CoCsCl3 [#194] / r2SCAN+U+rVV10 / one-dimensional r.m.s. amplitude of vibration of cesium atoms at 298 K: 0.152 angstrom / one-dimensional r.m.s. amplitude of vibration of cobalt atoms at 298 K: 0.122 angstrom / one-dimensional r.m.s. amplitude of vibration of chlorine atoms at 298 K: 0.132 angstrom
CsPO2S [P-1] / r2SCAN+rVV10 / one-dimensional r.m.s. amplitude of vibration of cesium atoms at 298 K: 0.174 angstrom / one-dimensional r.m.s. amplitude of vibration of phosphorus atoms at 298 K: 0.137 angstrom / one-dimensional r.m.s. amplitude of vibration of oxygen atoms at 298 K: 0.163 angstrom / one-dimensional r.m.s. amplitude of vibration of sulfur atoms at 298 K: 0.171 angstrom
FeNa3S3 [#14] / DFT (r2SCAN) / one-dimensional r.m.s. amplitude of vibration of sodium atoms at 298 K: 0.157 angstrom / one-dimensional r.m.s. amplitude of vibration of iron atoms at 298 K: 0.113 angstrom / one-dimensional r.m.s. amplitude of vibration of sulfur atoms at 298 K: 0.134 angstrom
BaMo2O11Se2 [#36] / DFT (r2SCAN) / one-dimensional r.m.s. amplitude of vibration of barium atoms at 298 K: 0.109 angstrom / one-dimensional r.m.s. amplitude of vibration of molybdenum atoms at 298 K: 0.093 angstrom / one-dimensional r.m.s. amplitude of vibration of selenium atoms at 298 K: 0.096 angstrom / one-dimensional r.m.s. amplitude of vibration of oxygen atoms at 298 K: 0.132 angstrom
AgKP2O6 [#14] / DFT (r2SCAN) / one-dimensional r.m.s. amplitude of vibration of potassium atoms at 298 K: 0.150 angstrom / one-dimensional r.m.s. amplitude of vibration of silver atoms at 298 K: 0.145 angstrom / one-dimensional r.m.s. amplitude of vibration of phosphorus atoms at 298 K: 0.113 angstrom / one-dimensional r.m.s. amplitude of vibration of oxygen atoms at 298 K: 0.141 angstrom
NiCs2F6 [#225] / r2SCAN+U / one-dimensional r.m.s. amplitude of vibration of cesium atoms at 298 K: 0.151 angstrom / one-dimensional r.m.s. amplitude of vibration of nickel atoms at 298 K: 0.131 angstrom / one-dimensional r.m.s. amplitude of vibration of fluorine atoms at 298 K: 0.161 angstrom
BiCa2F [#14] / r2SCAN+rVV10 / one-dimensional r.m.s. amplitude of vibration of calcium atoms at 298 K: 0.120 angstrom / one-dimensional r.m.s. amplitude of vibration of bismuth atoms at 298 K: 0.105 angstrom / one-dimensional r.m.s. amplitude of vibration of fluorine atoms at 298 K: 0.103 angstrom
TiRu2Ge [#225] / DFT (r2SCAN) / one-dimensional r.m.s. amplitude of vibration of ruthenium atoms at 298 K: 0.052 angstrom / one-dimensional r.m.s. amplitude of vibration of titanium atoms at 298 K: 0.057 angstrom / one-dimensional r.m.s. amplitude of vibration of germanium atoms at 298 K: 0.060 angstrom
TaCu3TeSe3 [#160] / DFT (r2SCAN) / one-dimensional r.m.s. amplitude of vibration of copper atoms at 298 K: 0.120 angstrom / one-dimensional r.m.s. amplitude of vibration of tantalum atoms at 298 K: 0.082 angstrom / one-dimensional r.m.s. amplitude of vibration of tellurium atoms at 298 K: 0.101 angstrom / one-dimensional r.m.s. amplitude of vibration of selenium atoms at 298 K: 0.102 angstrom
Nb2CrO6 [#136] / r2SCAN+U / one-dimensional r.m.s. amplitude of vibration of chromium atoms at 298 K: 0.055 angstrom / one-dimensional r.m.s. amplitude of vibration of niobium atoms at 298 K: 0.066 angstrom / one-dimensional r.m.s. amplitude of vibration of oxygen atoms at 298 K: 0.072 angstrom
Al3Na4Si3O12I [#218] / DFT (r2SCAN) / one-dimensional r.m.s. amplitude of vibration of sodium atoms at 298 K: 0.141 angstrom / one-dimensional r.m.s. amplitude of vibration of aluminum atoms at 298 K: 0.079 angstrom / one-dimensional r.m.s. amplitude of vibration of silicon atoms at 298 K: 0.076 angstrom / one-dimensional r.m.s. amplitude of vibration of oxygen atoms at 298 K: 0.106 angstrom / one-dimensional r.m.s. amplitude of vibration of iodine atoms at 298 K: 0.176 angstrom
PdMgO3 [#161] / DFT (r2SCAN) / one-dimensional r.m.s. amplitude of vibration of magnesium atoms at 298 K: 0.067 angstrom / one-dimensional r.m.s. amplitude of vibration of palladium atoms at 298 K: 0.049 angstrom / one-dimensional r.m.s. amplitude of vibration of oxygen atoms at 298 K: 0.066 angstrom